First-principles data

Within r2SCAN with hybrid band edges, the a-Ta0.7La0.3O2.2/single-layer WSe2 insulator-semiconductor interface (remark: a learned potential made the glass; this method failed its lab check) is found to have a conduction band offset (Ta0.7La0.3O2.2 relative to WSe2) of 1.087 eV and a valence band offset (barrier for holes) of 2.877 eV.

SrTiN2 [P4/nmm] was studied in r²SCAN, where its energy separation between the two highest valence bands equals 0.00 eV.

Within r2SCAN+rVV10, Np(IO3)4 [P42/n] is found to have a main component V_zz of the EFG tensor at I of -54.4 ×10²¹ V/m², an I-site field-gradient asymmetry parameter of 0.27, an unsigned quadrupole coupling constant (QCC) of I of 905 MHz and a highest NQR transition frequency for I of 267 MHz.

MgCd2S3 [Imm2] was studied in r2SCAN+rVV10, where its modulus of rigidity (G) equals 17 GPa and its Young modulus equals 48 GPa.

zinc-blende beryllium monosulfide (-2% [110] uniaxial strain) was studied in HSE, where its computed lowest direct band-gap energy E_dir equals 6.688 eV.

Ca2Ir3Si5 [C2/c, #15] was studied in r²SCAN, where its partial DOS of Ca 3d states at E_F per eV and Ca atom equals 0.17, its partial DOS of Ir 5d states at E_F per eV and Ir atom equals 0.18 and its partial DOS of Si 3p states at E_F per eV and Si atom equals 0.17.

MoSi [P4/nmm] was studied in GGA-PBEsol (remark: without LO-TO splitting), where its highest optical phonon frequency at Γ equals 380 cm⁻¹.

La3SiTe2 [Immm] was studied in r2SCAN+rVV10, where its resistivity × MFP, worst axis equals 32.6 ×10⁻¹⁶ Ω m².

AsMnO2 [P-1, #2] was studied in r2SCAN+U, where its formation energy equals -1.35 eV atom⁻¹.

Within r²SCAN, AgCuS4Sc2 [P222_1, #17] (superlattice with 2/2 periodicity) is found to have an energy at which optical absorption first reaches 10 per micrometre of 2.264 eV, a R(589 nm) of 29.93 %, a refractive index at a wavelength of 589 nm of 3.405, a k (589 nm) of 0.177, a refractive index at a wavelength of 193 nm of 1.918 and a k (193 nm) of 1.312.

Within r2SCAN+rVV10, Gd2Ni2Cl [P-6m2] (remark: the magnetic order is undecided) is found to have a net magnetization of 2.99 μB/atom.

Within r2SCAN+U, Mn2NaO8Rb3 [P-3m1, #164] is found to have a magnetisation μ_0M of 0.099 T.

AlLa4Si3 (001) [Pmm2, #25] (La termination above Si and Al and, on the other side, La termination above Si, Si, La and La) was studied in r²SCAN, where its averaged surface energy E_surf equals 0.67 J/m^2 and its isotropic part of the mean tensile surface stress equals 1.3 N/m.

Conduction electrons in scandium orthoaluminate perovskite was studied in r2SCAN + spin-orbit coupling, where its S at carrier concentration 1e+18 cm⁻³ and T = 900 K equals -843 μV K⁻¹, its S at carrier concentration 1e+19 cm⁻³ and T = 900 K equals -645 μV K⁻¹, its S at carrier concentration 1e+20 cm⁻³ and T = 900 K equals -447 μV K⁻¹ and its S at carrier concentration 1e+21 cm⁻³ and T = 900 K equals -250 μV K⁻¹.

Within r²SCAN, Pr2Cu2O5 [Pbam] is found to have a C11 of 144 GPa, a C12 of 119 GPa, a C13 of 116 GPa, a C22 of 214 GPa, a C23 of 86.8 GPa and a C33 of 306 GPa.

AlLa3S7Ti [P6_3, #173] was studied in r2SCAN + spin-orbit coupling, where its MCA constant equals 0.068 MJ/m³, its MAE equals 0.12 meV per magnetic atom and its magnetic polarization J (spin only) equals 0.08 T.